1. monoclinic ScTe$_{3}$Y(001) surface (space group P2$_{1}$/m), terminated by Te over Y, from the bulk band edges: r2SCAN+rVV10 surface ionization energy 6.47 eV
2. hexagonal Ga$_{2}$Pd$_{3}$Sr (space group P6/mmm): r2SCAN nearest neighbours (Pd–Ga) 2.57 Å, nearest neighbours (Sr–Ga) 3.29 Å
3. monoclinic O$_{9}$Si$_{4}$Sn (space group C2): mTASK (remark: doubtful) mean electron mass 1.60 electron masses
4. hexagonal Ni$_{9}$Ti$_{2}$V (space group P$\bar{6}$m2): r2SCAN (remark: the magnetic order is undecided) net moment 0.08 μB per atom
5. triclinic C$_{24}$H$_{26}$Cd$_{2}$N$_{4}$O$_{10}$($\bar{1}$11) surface (space group P$\bar{1}$), terminated by H over 2 H: r2SCAN+rVV10 surface energy 0.27 J/m²
6. trigonal Ge$_{3}$PbSiSn$_{7}$ (space group P3m1), pressure: 1.5 GPa: r2SCAN lattice constant a 4.408 Å, lattice constant c 21.61 Å, density 5.864 g/cm³, mean distance to the nearest neighbour 2.654 Å, shortest distance from Sn to its first shell of neighbours 2.630 Å, longest distance from Sn to its first shell of neighbours 2.819 Å
7. monoclinic PdSe$_{3}$Si(100) surface (space group C2/m), terminated by Se over Se and Pd, from the bulk band edges: r2SCAN+rVV10 surface electron affinity 4.62 eV
8. YbMg2Sb2 (space group P-3m1): HSE06+SOC undoped conductivity over relaxation time (a, 600 K) 0.010 ×10¹⁸ per Ω m s, undoped conductivity over relaxation time (a, 900 K) 0.22 ×10¹⁸ per Ω m s, undoped conductivity over relaxation time (c, 600 K) 0.0060 ×10¹⁸ per Ω m s, undoped conductivity over relaxation time (c, 900 K) 0.078 ×10¹⁸ per Ω m s
9. trigonal AgCuF$_{8}$Ti (space group P3m1): PBEsol net moment 0.04 μB per atom
10. Zr2Ni2InBi (space group I-42d): r2SCAN electron density of states mass 1.6 m_e, effective density of conduction states at 300 K 5.1e+19 per cm³, distance to the next conduction band 0.00 eV, hole mass 1.0 m_e, hole density of states mass 3.1 m_e, effective density of valence states at 300 K 1.4e+20 per cm³
11. rhombohedral BaBi$_{2}$Zr (space group R$\bar{3}$m): r2SCAN+rVV10 states at the Fermi level 0.20 per eV per atom
12. tetragonal AgF$_{10}$PXe$_{2}$ (space group I4/mcm), valence-band holes: HSE06+SOC Seebeck coefficient at 300 K (doping 1e+18 per cm³) 618 μV/K, Seebeck coefficient at 300 K (doping 1e+19 per cm³) 420 μV/K, Seebeck coefficient at 300 K (doping 1e+20 per cm³) 222 μV/K, Seebeck coefficient at 300 K (doping 1e+21 per cm³) 50 μV/K
13. trigonal Hf$_{3}$Se$_{8}$Ta (space group P$\bar{3}$m1), neutral interstitial Hf (Hf$_{i}$), 36-atom simulation cell: SOGGA11 density of states within about 0.4 eV of the Fermi level 0.265 states/eV per atom
14. tetragonal SrAl$_{2}$Cm$_{2}$O$_{7}$ (space group I4/mmm): r2SCAN shifted to the HSE06 gap refractive index at long wavelengths 1.99, electronic permittivity 3.98, refractive index at 589 nm 2.03, birefringence at long wavelengths 0.012, birefringence at 589 nm 0.010, Abbe number 47
15. tetragonal FeIr$_{2}$Ta (space group P4/mmm): r2SCAN+SOC orbital moments (spins along c, Fe) 0.059 μB
16. tetragonal As$_{4}$SiSnZn$_{2}$ (space group I$\bar{4}$2m), under biaxial strain of +0.8% in the (001) plane: HSE06 lattice constant a 5.756 Å, lattice constant c 11.41 Å, density 5.071 g/cm³, mean distance to the nearest neighbour 2.436 Å, shortest distance from Si to its first shell of neighbours 2.384 Å, longest distance from Si to its first shell of neighbours 2.384 Å
17. hexagonal CuHf$_{5}$Sn$_{3}$ (space group P6$_{3}$/mcm): r2SCAN states at the Fermi level 0.76 per eV per atom
18. orthorhombic AuK$_{2}$P (space group Cmcm): AFQMC on cohesion (against r2SCAN+rVV10) correction by AFQMC to the cohesive energy -0.16 eV per atom
19. monoclinic FeMo$_{2}$NaO$_{8}$ (space group C2/c): r2SCAN+U mean on site force constant (Na) 37 N/m, mean on site force constant (Fe) 231 N/m, mean on site force constant (Mo) 956 N/m, mean on site force constant (O) 260 N/m
20. cubic Ag$_{16}$Ca$_{6}$P (space group Im$\bar{3}$m): r2SCAN permittivity at 633 nm (ε1) -12, permittivity at 633 nm (ε2) 9.8
21. FrTlCl3 (space group Fm-3m): r2SCAN+SOC valence spin splitting 0.00 meV, valence spin splitting coefficient α 0.00 eV Å, conduction spin splitting 0.00 meV, conduction spin splitting coefficient α 0.00 eV Å
22. orthorhombic H$_{4}$PdSr (space group Immm), shear strain of +1.5% between the [001] and [100] directions: GW (G₀W₀@PBEsol) calculated smallest direct gap 3.088 eV
23. orthorhombic Cl$_{5}$RbTl$_{2}$V (space group Immm): HSE06 calculated least direct gap 3.51 eV, calculated band gap with spin-orbit coupling 3.24 eV
24. HfO$_{4}$Zr (space group Pc), missing Hf atom (VHf), ordered alloy: r2SCAN (remark: v_Hf(0) can rearrange into a lower defect; the host may rearrange around v_Hf(0); the host may rearrange around v_Hf(-1); v_Hf can rearrange into a lower defect) transition level above valence band (0/-1) 0.69 eV
25. Tc2SeS3 (space group P-1): HSE06 calculated band gap 1.32 eV
26. orthorhombic Ba$_{3}$Bi$_{3}$In (space group Pnma): r2SCAN+rVV10 states at the Fermi level per eV per atom of its element (Ba 5d) 0.003, states at the Fermi level per eV per atom of its element (In 5s) 0.007, states at the Fermi level per eV per atom of its element (In 5p) 0.003, states at the Fermi level per eV per atom of its element (Bi 6s) 0.00, states at the Fermi level per eV per atom of its element (Bi 6p) 0.015
27. hexagonal AuLuSi (space group P$\bar{6}$m2), valence-band holes: r2SCAN+SOC (remark: The undoped crystal's own electrons and holes change the coefficient by 10 μV/K or more up to 10²⁰ per cm³ at 300 K, up to 10²⁰ at 600 K and up to 10²¹ at 900 K, and the second set's often at heavier doping and lower temperature too. Those values, of which some even have their sign reversed, hang on the overlap, and on giving electrons and holes the same relaxation time. r2SCAN can close a real gap. HSE06 gives these bands no gap) Seebeck coefficient at 300 K (doping 1e+18 per cm³) -11 μV/K, Seebeck coefficient at 300 K (doping 1e+19 per cm³) -11 μV/K, Seebeck coefficient at 300 K (doping 1e+20 per cm³) -9 μV/K, Seebeck coefficient at 300 K (doping 1e+21 per cm³) 0 μV/K
28. Zr2TiVN4 (space group P3m1), on the lattice of Zr2TiNbN4: HISS density of states within about 0.2 eV of the Fermi level 0.370 states/eV per atom
29. triclinic I$_{6}$MnRbTl$_{2}$ (space group P1): r2SCAN+U+rVV10 nearest neighbours (Mn–I) 2.79 Å, nearest neighbours (Tl–I) 3.12 Å, nearest neighbours (Rb–I) 3.61 Å
30. Cs2NaZrBr6 (space group Fm-3m): r2SCAN+rVV10 electron density of states mass 5.9 m_e, effective density of conduction states at 300 K 3.6e+20 per cm³, distance to the next conduction band of its spin 0.00 eV, hole mass 6.2 m_e, hole density of states mass 5.2 m_e, effective density of valence states at 300 K 3e+20 per cm³
31. monoclinic CdHg$_{2}$In$_{3}$Sb$_{3}$Se$_{3}$ (space group Cm), lattice fixed to that of CdHg$_{2}$In$_{3}$Sb$_{3}$S$_{3}$: HSE06 calculated band gap 0.22 eV
32. trigonal Br$_{3}$Cl$_{3}$INb$_{3}$Se (space group P3m1): r2SCAN+rVV10 shear modulus 16.2 GPa, Young's modulus 40.8 GPa, Poisson ratio 0.26, density 4.90 g/cm³, hydrostatic bulk modulus 23.7 GPa, universal anisotropy index 4.7